Computed values

1. orthorhombic BaIn2O4 (barium indium oxide) (#62): r2SCAN mean on site force constant (Ba) 141 N/m, mean on site force constant (In) 230 N/m, mean on site force constant (O) 145 N/m
2. tetragonal ScFeC2 (scandium iron carbide) (#129): r2SCAN mean on site force constant (Sc) 178 N/m, mean on site force constant (Fe) 237 N/m, mean on site force constant (C) 295 N/m
3. monoclinic Au3O4 (gold oxide) (#14): r2SCAN mean on site force constant (Au) 343 N/m, mean on site force constant (O) 188 N/m
4. orthorhombic CuMg14AlO16 (copper magnesium aluminum oxide) (#47): r2SCAN mean on site force constant (Cu) 74 N/m, mean on site force constant (Mg) 190 N/m, mean on site force constant (Al) 294 N/m, mean on site force constant (O) 200 N/m
5. tetragonal Sc2Ni2Sn intermetallic (#127): r2SCAN mean on site force constant (Sc) 102 N/m, mean on site force constant (Ni) 76 N/m, mean on site force constant (Sn) 105 N/m
6. orthorhombic KTlHgSnTe4 (#23): r2SCAN+rVV10 mean on site force constant (K) 29 N/m, mean on site force constant (Tl) 19 N/m, mean on site force constant (Hg) 53 N/m, mean on site force constant (Sn) 144 N/m, mean on site force constant (Te) 74 N/m
7. triclinic C12H14N4S2 (#2): r2SCAN+rVV10 mean on site force constant (C) 771 N/m, mean on site force constant (H) 225 N/m, mean on site force constant (N) 580 N/m, mean on site force constant (S) 297 N/m
8. tetragonal GaAlP2 (gallium aluminum phosphide) (#115): r2SCAN mean on site force constant (Ga) 166 N/m, mean on site force constant (Al) 185 N/m, mean on site force constant (P) 202 N/m
9. monoclinic Ba2TiSe4 (barium titanium selenide) (#11): r2SCAN+rVV10 mean on site force constant (Ba) 58 N/m, mean on site force constant (Ti) 282 N/m, mean on site force constant (Se) 99 N/m
10. monoclinic Ge2SeS3 (#8): r2SCAN+rVV10 mean on site force constant (Ge) 262 N/m, mean on site force constant (Se) 136 N/m, mean on site force constant (S) 150 N/m
11. rhombohedral Eu2PI (#166): r2SCAN+rVV10 mean on site force constant (Eu) 78 N/m, mean on site force constant (P) 95 N/m, mean on site force constant (I) 48 N/m
12. monoclinic Sc3SiSe2 (#15): r2SCAN mean on site force constant (Sc) 105 N/m, mean on site force constant (Si) 159 N/m, mean on site force constant (Se) 117 N/m
13. monoclinic NdY3S6 (neodymium yttrium sulfide) (#11): r2SCAN mean on site force constant (Nd) 114 N/m, mean on site force constant (Y) 136 N/m, mean on site force constant (S) 107 N/m
14. cubic Ca3Ge3Mo2O12 (#230): r2SCAN+U mean on site force constant (Ca) 119 N/m, mean on site force constant (Ge) 565 N/m, mean on site force constant (Mo) 388 N/m, mean on site force constant (O) 237 N/m